First-principles data

HfTa4Mn5 [P4/mmm] was studied in r2SCAN, where its reflectance (450 nm) equals 59 %, its reflectance (550 nm) equals 58 %, its reflectance (633 nm) equals 57 % and its reflectance (650 nm) equals 57 %. ordered MgPdIn0.5Ga0.5 [Pmc21] was studied in r2SCAN, where its reflectance (450 nm) equals 57 %, its reflectance (550 nm) equals 60 %, its reflectance (633 nm) equals 65 % and its reflectance (650 nm) equals 66 %. La4Au [I4/mmm] was studied in r2SCAN, where its reflectance (450 nm) equals 66 %, its reflectance (550 nm) equals 62 %, its reflectance (633 nm) equals 61 % and its reflectance (650 nm) equals 61 %. Ti5Rh6Pd [Immm] was studied in r2SCAN, where its reflectance (450 nm) equals 56 %, its reflectance (550 nm) equals 52 %, its reflectance (633 nm) equals 54 % and its reflectance (650 nm) equals 55 %. YPd6Sn4 [P-6m2] was studied in r2SCAN, where its reflectance (450 nm) equals 47 %, its reflectance (550 nm) equals 55 %, its reflectance (633 nm) equals 51 % and its reflectance (650 nm) equals 50 %. Y4Ni3Ag [Pmm2] was studied in r2SCAN, where its reflectance (450 nm) equals 53 %, its reflectance (550 nm) equals 57 %, its reflectance (633 nm) equals 55 % and its reflectance (650 nm) equals 55 %. CaPd6Sb4 [P-6m2] was studied in r2SCAN, where its reflectance (450 nm) equals 35 %, its reflectance (550 nm) equals 50 %, its reflectance (633 nm) equals 56 % and its reflectance (650 nm) equals 58 %. Within r2SCAN, LaZr3N4 [P63/mmc] is found to have a reflectance (450 nm) of 10 %, a reflectance (550 nm) of 67 %, a reflectance (633 nm) of 82 % and a reflectance (650 nm) of 83 %. Within r2SCAN, Pd6GaSe2 [I4mm] is found to have a reflectance (450 nm) of 61 %, a reflectance (550 nm) of 64 %, a reflectance (633 nm) of 65 % and a reflectance (650 nm) of 65 %. Within r2SCAN, Ag2AuIn [F-43m] is found to have a reflectance (450 nm) of 58 %, a reflectance (550 nm) of 54 %, a reflectance (633 nm) of 68 % and a reflectance (650 nm) of 79 %. ScPtZn2 [Pmmn] was studied in r2SCAN, where its reflectance (450 nm) equals 52 %, its reflectance (550 nm) equals 54 %, its reflectance (633 nm) equals 56 % and its reflectance (650 nm) equals 56 %. ZrFeAl [Imma] was studied in r2SCAN, where its reflectance (450 nm) equals 50 %, its reflectance (550 nm) equals 54 %, its reflectance (633 nm) equals 56 % and its reflectance (650 nm) equals 56 %. MgIr8 [I4/mmm] was studied in r2SCAN, where its reflectance (450 nm) equals 67 %, its reflectance (550 nm) equals 70 %, its reflectance (633 nm) equals 72 % and its reflectance (650 nm) equals 72 %. Within r2SCAN, BaAu8Bi3 [P3m1] is found to have a reflectance (450 nm) of 58 %, a reflectance (550 nm) of 60 %, a reflectance (633 nm) of 62 % and a reflectance (650 nm) of 63 %. Y3Pt2Si4 [C2/m] was studied in r2SCAN, where its reflectance (450 nm) equals 34 %, its reflectance (550 nm) equals 45 %, its reflectance (633 nm) equals 53 % and its reflectance (650 nm) equals 53 %. LaMg6Zn2 [P4/mmm] was studied in r2SCAN, where its reflectance (450 nm) equals 77 %, its reflectance (550 nm) equals 74 %, its reflectance (633 nm) equals 72 % and its reflectance (650 nm) equals 71 %. Within r2SCAN, Zr4IrCu [P4/mmm] is found to have a reflectance (450 nm) of 58 %, a reflectance (550 nm) of 58 %, a reflectance (633 nm) of 57 % and a reflectance (650 nm) of 56 %. Within r2SCAN, Y12Ni5Sn [Immm] is found to have a reflectance (450 nm) of 50 %, a reflectance (550 nm) of 52 %, a reflectance (633 nm) of 51 % and a reflectance (650 nm) of 52 %. Rh2GeSb [Pmc21] was studied in r2SCAN, where its reflectance (450 nm) equals 49 %, its reflectance (550 nm) equals 54 %, its reflectance (633 nm) equals 51 % and its reflectance (650 nm) equals 51 %. Zr3AuO [Cmcm] was studied in r2SCAN, where its reflectance (450 nm) equals 53 %, its reflectance (550 nm) equals 57 %, its reflectance (633 nm) equals 56 % and its reflectance (650 nm) equals 57 %. Within r2SCAN, LaNi2Sn2 [P21/m] is found to have a reflectance (450 nm) of 40 %, a reflectance (550 nm) of 43 %, a reflectance (633 nm) of 46 % and a reflectance (650 nm) of 46 %. BaAgAu4 [F-43m] was studied in r2SCAN, where its reflectance (450 nm) equals 50 %, its reflectance (550 nm) equals 47 %, its reflectance (633 nm) equals 64 % and its reflectance (650 nm) equals 66 %. Within r2SCAN, Sc6RuIn5 [Cmmm] is found to have a reflectance (450 nm) of 51 %, a reflectance (550 nm) of 50 %, a reflectance (633 nm) of 53 % and a reflectance (650 nm) of 54 %. La4CoIr [Cmmm] was studied in r2SCAN, where its reflectance (450 nm) equals 46 %, its reflectance (550 nm) equals 54 %, its reflectance (633 nm) equals 61 % and its reflectance (650 nm) equals 62 %.